## Fe2Rh7Pt2 (space group P-1, #2)
DFT (r2SCAN) results
DOS at the Fermi level (SOC included): 1.08 per eV per atom
cohesive energy with SOC: 5.22 eV atom⁻¹

## Pt2NiAl (space group Fm-3m, #225)
DFT (r2SCAN) results
DOS at the Fermi level (SOC included): 0.74 per eV per atom
cohesive energy with SOC: 5.22 eV atom⁻¹

## SrPtCuGe2 (space group I-4m2)
DFT (r2SCAN) results
DOS at the Fermi level (SOC included): 0.46 per eV per atom

## Sc2RhSn (space group P4/mmm, #123)
DFT (r2SCAN) results
DOS at the Fermi level (SOC included): 0.51 per eV per atom

## Mg3AuZn2 (space group P4/mmm)
DFT (r2SCAN) results
DOS at the Fermi level (SOC included): 0.29 per eV per atom

## Sr4Au5Ge2 (space group P2/m, #10)
DFT (r2SCAN) results
DOS at the Fermi level (SOC included): 0.41 per eV per atom

## LaNiRh4Sn2 (space group R-3m, #166)
DFT (r2SCAN) results
DOS at the Fermi level (SOC included): 0.65 per eV per atom

## Ti2Fe3Pt4 (space group C2/m, #12)
DFT (r2SCAN) results
DOS at the Fermi level (SOC included): 0.59 per eV per atom
cohesive energy with SOC: 5.46 eV atom⁻¹

## Nb4MoSn2Si (space group I4/mcm)
DFT (r2SCAN) results
DOS at the Fermi level (SOC included): 0.64 per eV per atom

## Ba3Fe2HfO9 (space group P-3m1, #164)
r2SCAN+U results
DOS at the Fermi level (SOC included): 0.09 per eV per atom

## TiNb2Pt (space group P42/mmc)
DFT (r2SCAN) results
DOS at the Fermi level (SOC included): 0.64 per eV per atom
cohesive energy with SOC: 6.20 eV atom⁻¹

## PdAu5Zn4 (space group P4/mmm, #123)
DFT (r2SCAN) results
DOS at the Fermi level (SOC included): 0.28 per eV per atom